IrBiTe [#198] by r2SCAN meta-GGA => volume of the unit cell 283.5 Å³, number of formula units Z 4
AgTaO3 [Pm-3m] by DFT (PBEsol) => volume of the unit cell (Z = 1) 61.70 Å³
CaSc2Ni3 [#123] by HSE06 hybrid DFT => volume of the unit cell (6 atoms) 103.0 Å³, volume per atom 17.17 Å³
Cs2K3AuO2Te [#115] by DFT (PBEsol) => volume of the unit cell (9 atoms) 296.1 Å³